Computed values

crystal, space group, case, method, remark, result
Sr2HfZrAs4, "P2/m, monoclinic", -, hybrid DFT (HSE06), -, computed band gap 0.00 eV
Sc2OsPt, "Fm-3m, cubic", -, DFT (r2SCAN), -, real part ε_1 of the complex permittivity for 633 nm light -7.4; ε″(633 nm) 11
NaVCl6, "C2/c, monoclinic", -, a fit to the RPA's screening (on r2SCAN's bands), -, reciprocal screening length 1.19 Å⁻¹
GdPdPtIn, P63mc, -, DFT (r2SCAN), -, 5d-projected local density of states at the Fermi level per eV per gadolinium atom 0.63; 4f-projected local density of states at the Fermi level per eV per gadolinium atom 0.030; 4d-projected local density of states at the Fermi level per eV per palladium atom 0.17; 5d-projected local density of states at the Fermi level per eV per platinum atom 0.20; 5s-projected local density of states at the Fermi level per eV per indium atom 0.051; 5p-projected local density of states at the Fermi level per eV per indium atom 0.71
hexagonal La2O3, "P-3m1, trigonal", silicon–zirconium defect pair (SiLa–ZrLa), hybrid DFT (HSE06), -, defect magnetic moment μ in the q = +2 state 0 μB
NiSc6Se5, "C2/m, monoclinic", -, DFT (r2SCAN), -, C11 136 GPa; C12 36.3 GPa; C13 41.2 GPa; C22 139 GPa; C23 42.7 GPa; C33 131 GPa
Y3Sc4N7, "Immm, orthorhombic", "neutral yttrium vacancy (VY) (site 2 of 2), supercell size: 28 atoms, reference: pure elements", DFT (r2SCAN), -, ΔE_f 9.70 eV
double perovskite Ca2ScSbO6, -, "hydrogen in an interstitial position (H_i), defect formation energy minimized over growth conditions", r2SCAN with HSE06 band edges, -, "E_f(q = +1, E_F = E_VBM) -1.89 eV; E_f(q = -1, E_F = E_VBM) 7.36 eV"
cassiterite (SnO2), -, indium–nitrogen defect pair (InSn–NO), hybrid DFT (HSE06), -, "binding energy of the complex (Fermi energy at mid-gap, isolated defects minus complex) 0.10 eV; binding energy of the complex (Fermi energy at the conduction band edge, isolated defects minus complex) -0.46 eV; binding energy of the complex (neutral defects, isolated defects minus complex) 0.63 eV"
TiNi6In, P-6m2, -, DFT (r2SCAN), -, magnetic moment 0.00 Bohr magnetons per atom
LiCo2MoN4, "I-42m, tetragonal", "double counting: fixed, bands: r2scan, kelvin: 600", r2SCAN+DMFT at 600 K with a fixed double counting, -, magnetic-ion share of the DMFT DOS at the gap edge where that share is smaller (0 if gapless or if a wide band sets the gap) 0.00 %
W5Si3(110) deposited on CsAu(110), -, -, r2SCAN+rVV10 with HSE06 band edges, this method failed a lab check: a barrier's change between two metals on one substrate, n-type barrier height -0.04 eV; p-type barrier height 1.11 eV
ThSb2, P4/nmm, -, r2SCAN+rVV10, -, N(E_F) 0.34 per eV per atom
Tl2Pu2TiS6, C2/m, -, r2SCAN+rVV10, -, magnetic moment 0.91 Bohr magnetons per atom
CeClF2, "Cmcm, orthorhombic", -, r2SCAN+U, -, magnetic moment 0.25 Bohr magnetons per atom
CsLiCl2, "C2/c, monoclinic", temperature: 300 K, r2SCAN+rVV10, -, phonon frequency below which 50% of the heat is carried for a grain size of 100 nm 28 1/cm; phonon frequency below which 90% of the heat is carried for a grain size of 100 nm 148 1/cm
LuBiO3, "R3c, rhombohedral", -, hybrid DFT (HSE06), -, cell length a 5.996 Å; unit cell dimension c 15.16 Å; ρ 9.119 g/cc; mean nearest-neighbour (NN) spacing 2.170 Å
TaBTe, "R-3m, rhombohedral", -, r2SCAN+D3(BJ), -, lowest optical-branch frequency at the BZ center (negative for an imaginary mode) 77.43 1/cm
Fr2RbInF6, "Fm-3m, cubic", -, DFT (r2SCAN), -, n(F 2p) per atom summed over filled states 5.7; DOS-weighted average of E − E_VBM over occupied F 2p states -0.74 eV
Pd6CuBi, "P4/mmm, tetragonal", -, DFT (r2SCAN), -, density of states at the Fermi level with spin-orbit coupling 0.77 per eV per atom
Ni3Pd4Ga, "Im-3m, cubic", -, DFT (PBEsol), -, incompressibility 205 GPa
Ba2ZrSe2S2, I4/mmm, electrons, r2SCAN with spin–orbit coupling, "The undoped crystal's own electrons and holes change the coefficient by 10 μV/K or more up to 10¹⁸ per cm³ at 600 K and up to 10¹⁹ at 900 K, and the second set's often at heavier doping and lower temperature too. Those values hang on the gap, and on giving electrons and holes the same relaxation time. r2SCAN usually makes a gap too narrow. HSE06 gives these bands a gap of 1.03 eV", thermopower S with 1e+18 carriers/cm³ at 600 K -499 uV/K; thermopower S with 1e+19 carriers/cm³ at 600 K -312 uV/K; thermopower S with 1e+20 carriers/cm³ at 600 K -119 uV/K
K2TeO2F4, "I4/m, tetragonal", -, SevenNet-l3i5 (machine-learned potential), -, lowest optical-branch frequency at the BZ center (negative for an imaginary mode) 62.76 1/cm
largely disordered Sr on amorphous ZrO2 with 4.5 O/nm² between them, -, -, DFT (r2SCAN), a learned potential made the glass; this method failed its lab check, effective work function of the metal on the dielectric 3.456 eV
Pd2NiSn, P4/mmm, -, GAM, without LO-TO splitting, highest Γ-point phonon frequency 224 1/cm
TiTaSi, "Fmmm, orthorhombic", -, DFT (r2SCAN), -, magnetic moment 0.00 Bohr magnetons per atom
Rh4O3, "P-4m2, tetragonal", -, DFT (r2SCAN), -, ΔH_f -0.56 eV/atom
ZrCoSi, "Pnma, orthorhombic", -, DFT (r2SCAN), -, average Bader volume of Zr 13.5 Å^3; average Bader volume of Co 14.1 Å^3; average Bader volume of Si 16.8 Å^3
"glassy silicon-antimony-phosphorus-tellurium (10 at.% Si, 50 at.% Sb, 8 at.% P and 32 at.% Te)", -, -, r2SCAN with HSE06's shift, a learned potential made the glass, optical constant n at 1550 nm 5.050
Sc2SbTe, "P4/mmm, tetragonal", -, PET-OMAD-S (machine-learned potential), -, ΔH_f -1.13 eV/atom
Cs8Ga5H15, "Fd-3, cubic", -, DFT (r2SCAN), -, energy separation between the two highest valence bands 0.00 eV
NaCl-type TbSb, -, "(100) facet, top layer TbSb, then TbSb", r2SCAN+rVV10, -, E_surf 0.77 J m⁻²